| formula | symmetry | case | functional | remark | result |
|---|---|---|---|---|---|
| MgCd2ZnSe4 | I-4 | holes | HSE06+SOC | - | Seebeck coefficient at 300 K and a carrier concentration of 1e+18 cm⁻³ 524 μV/K; Seebeck coefficient at 300 K and a carrier concentration of 1e+19 cm⁻³ 328 μV/K; Seebeck coefficient at 300 K and a carrier concentration of 1e+20 cm⁻³ 150 μV/K; Seebeck coefficient at 300 K and a carrier concentration of 1e+21 cm⁻³ 49 μV/K |
| YPtSn | #189 | - | r²SCAN | - | mean force-constant self-term for Y 105 N/m; mean force-constant self-term for Pt 109 N/m; mean force-constant self-term for Sn 135 N/m |
| FeSO3 | #148 | at 600 kelvin | r2SCAN+U | - | size of cubic forces relative to harmonic forces in per cent for classical thermal motion 21; % of heat-carrying phonon scattering from 4ph processes 12; percentage contribution of tunneling to thermal conductivity 45 |
| CuPtO2 (111) surface | #53 | - | r²SCAN | - | H adsorption energy (r2SCAN) -0.94 eV; adsorption energy of CH3 calculated with the r²SCAN functional -0.26 eV; ΔE(H*) − ΔE(CH3*) computed with r2SCAN -0.68 eV |
| Pd3InAs3 | P63/mmc | - | r2SCAN+rVV10 | - | magnetic moment per atom 0.0 μB/atom |
| HfSiO4 | #141 | Si_{Hf}–V_{Hf} center | HSE06 | the host may rearrange around Si_Hf–v_Hf(+1); another spin is within 0.1 eV | total magnetic moment in charge state +1 3 μB |
| W76Al18Nb6 glass | - | - | r²SCAN | a learned potential made the glass; some cells are partly ordered | phonon heat capacity Cv(500 K) in the harmonic approximation 0.162 kJ/(kg K); phonon heat capacity Cv(600 K) in the harmonic approximation 0.163 kJ/(kg K) |
| RbAlAs2O7 | #2 | - | r²SCAN | - | Rb 4p electron count per atom (filled states) 6.0; occupied Rb 4p band centre relative to the VBM -8.26 eV; Al 3p electron count per atom (filled states) 0.7; occupied Al 3p band centre relative to the VBM -4.66 eV; As 4s electron count per atom (filled states) 0.5; occupied As 4s band centre relative to the VBM -8.79 eV |
| La2TiGe6 | #225 | - | r²SCAN | - | Ti–Ge nearest-neighbor distance 2.62 Å; La–Ge nearest-neighbor distance 3.23 Å |
| Zn0.8125Hg0.1875S/Ga0.625In0.375P interface, coherently strained to (110)-oriented Zn0.8125Hg0.1875S | - | - | HSE06+SOC | this method failed a lab check: barrier for electrons | Ec(second layer) - Ec(first layer) 0.151 eV |
| Sr(OH)Cl | #186 | - | r²SCAN | - | Sr RMS displacement per axis at 298 K 0.112 Å; O RMS displacement per axis at 298 K 0.117 Å; H RMS displacement per axis at 298 K 0.193 Å; Cl RMS displacement per axis at 298 K 0.130 Å |
| TiMo4Al3 | Im-3m | - | r²SCAN | - | E_form 0.0 eV/atom |
| CaIrAs | #62 | - | r²SCAN | - | elastic shear modulus 64 GPa; Young's modulus E 160 GPa |
| HfSnTe3 | #70 | temperature: 300 | r²SCAN | - | c-axis κ_lat at 300 K from first-principles Boltzmann transport (r²SCAN) 1.10 W/(m·K) |
| NaNbS2 | #194 | - | r²SCAN | - | Fröhlich coupling constant α for electrons 0.248; electron-polaron binding energy Eb 6.9 meV; m*_pol (electron) 0.64 mₑ; Fröhlich α (holes) 0.257; stabilisation energy of the hole polaron 7.2 meV; polaron-renormalised hole mass 0.67 mₑ |
| VGa3 | I4/mmm | - | PBEsol | - | lowest zone-center optical phonon frequency (negative if imaginary) 127.4 cm-1 |